Y8Si3SeS4 (R-3m) was studied in r²SCAN, where its average Bader charge of Y equals 1.76 e, its average Bader charge of Si equals -2.10 e, its average Bader charge of Se equals -1.52 e and its average Bader charge of S equals -1.57 e. Within r²SCAN, crystalline Hf on amorphous Al2O3 with 2 O/nm² between them (remark: a learned potential made the glass; this method failed its lab check) is found to have an EWF of 3.499 eV. ordered Mg0.5Zn0.125Hg0.375F (R-3m) was studied in r2SCAN+SOC (remark: doubtful: it includes the strain energy of another functional's geometry), where its formation energy per atom equals -2.68 eV/atom. Cr3CoP4 (Pm) was studied in r²SCAN, where its dNN(Cr–P) equals 2.31 Å and its dNN(Co–P) equals 2.32 Å. ThSnSe (P4/nmm) was studied in HSE06, where its calculated bandgap equals 0.00 eV. Ga2MoN4 (R-3) was studied in r²SCAN, where its mass density equals 5.06 g/cm3, its E_compound − E_competing phases equals 157 meV per atom and its energy of cohesion equals 4.76 eV/atom. Ca2Rh4GeSb3 (P-4m2) was studied in r²SCAN, where its plasma frequency equals 3.87 eV, its rms band velocity at the Fermi level equals 5.05 ×10⁵ m/s, its product of resistivity and mean free path equals 17.4 ×10⁻¹⁶ Ω m², its min. plasma freq. equals 2.46 eV, its maximum plasma frequency equals 4.41 eV and its resistivity scaling figure of merit ρλ for the best axis equals 13.2 ×10⁻¹⁶ Ω m². Within HSE06+BSE, MgPbF6 (Fm-3m) is found to have a binding energy E_bind of the lowest momentum-direct exciton of 2.421 eV, a lowest bright exciton energy of 3.420 eV and a BSE refractive index at 589 nm of 1.544. Within LDA, CuIn (P63/mmc) (+3% uniaxial strain along [1-100]) is found to have a lowest Γ-point phonon frequency excluding acoustic modes (imaginary reported as negative) of 111.9 1/cm. A (100)-oriented surface of Ba2Sn (Pnma) (top layer Ba, then Ba, from the bulk band edges) was studied in HSE06, where its surface EA equals 1.60 eV. Within r2SCAN with HSE06 band edges, O vacancy in Ca2HfZrO6 (P21/c) (site 4e at 0.35 0.04 0.25, in the growth that favours it most) (remark: further charges may be stable) is found to have a formation energy at the VBM for charge state +2 of -6.62 eV, a formation energy at the VBM for charge state +1 of -3.05 eV and a formation energy at the VBM for charge state 0 of 1.48 eV. Within GW (G₀W₀@HSE06), InN (P42/mnm) (remark: doubtful: the result may have an error that comes from the set-up or the analysis) is found to have an energy at which optical absorption first reaches 10 per micrometre of 1.931 eV. Within r2SCAN+rVV10, C8H8ClN3O5Ru (P-1) is found to have a dNN(O–H) of 1.01 Å, a dNN(N–H) of 1.02 Å, a dNN(C–H) of 1.08 Å, a dNN(C–O) of 1.14 Å, a dNN(C–N) of 1.29 Å and a dNN(Ru–C) of 1.85 Å. Within r2SCAN with HSE06 band edges, a B antisite on the As site in c-BAs (in the growth that favours it most) (remark: further charges may be stable) is found to have a defect formation energy with EF halfway between the VBM and CBM of 2.23 eV. Within r2SCAN+U, BaCo2(P2O7)2 (P-1) is found to have a second-order elastic constant C45 of 0.8 GPa, a second-order elastic constant C46 of -1.5 GPa and a second-order elastic constant C56 of -0.8 GPa. Within r²SCAN, TiVCrMn (P4mm) is found to have an average Bader charge of Ti of 0.99 e, an average Bader charge of V of 0.48 e, an average Bader charge of Cr of -0.64 e and an average Bader charge of Mn of -0.82 e. LaCo6Zn6 (Immm) was studied in r²SCAN, where its 3d-projected electron count per Zn site in the occupied bands equals 10 and its occupied Zn 3d band center relative to the Fermi level equals -7.54 eV. Within rVV10, C28H10F8Se4 (P21/c) is found to have a compression modulus of 16 GPa. Within r²SCAN, Ti2GeO6 (Ibam) is found to have a formation energy per atom of -2.71 eV/atom. Ti8ON7 (Fm-3m) (at 300 K) was studied in r²SCAN, where its percentage ratio of third-order to harmonic forces under classical thermal sampling equals 14 and its four-phonon percentage of the total scattering rate of heat-carrying phonons equals 6. Within PBEsol, hcp Co (P63/mmc) (-2% uniaxial strain along [1-100]) (remark: doubtful) is found to have a Fermi velocity averaged over the Fermi surface of 3.462 10⁵ m/s. Within r2SCAN+rVV10, Y6InTe5 (C2/m) is found to have an optical dielectric constant (real part, 633 nm) of 2.5 and an absorptive part ε2 of the complex permittivity for 633 nm light of 9.4. Mg3PtO2(BO3)2 (C2/m) was studied in r²SCAN, where its 5d-projected electron count per Pt site in the occupied bands equals 7.7, its centre of gravity of the occupied Pt 5d states with respect to the top of the valence band equals -3.42 eV, its 2p-projected electron count per B site in the occupied bands equals 1.0, its centre of gravity of the occupied B 2p states with respect to the top of the valence band equals -4.78 eV, its 2p-projected electron count per O site in the occupied bands equals 5.1 and its centre of gravity of the occupied O 2p states with respect to the top of the valence band equals -3.38 eV. ZrGeO4 (I41/amd) was studied in PET-MAD-S 1.6 (machine-learned potential), where its lowest Γ-point phonon frequency excluding acoustic modes (imaginary reported as negative) equals 110.6 1/cm, its lattice thermal conductivity (κxx + κyy + κzz)/3 at 300 K equals 16.22 W/(m K), its κph(300 K) perpendicular to the c axis equals 14.68 W/(m K), its c-axis lattice thermal conductivity at 300 K equals 19.30 W/(m K) and its directionally averaged lattice thermal conductivity at 300 K without isotope scattering equals 16.55 W/(m K).